DFT results

compound & symmetry & theory & volume of the unit cell (6 atoms) [Å³] \\
\hline
HfVGe & P4/nmm & PET-MAD-S 1.6 (machine-learned potential) & 98.76 \\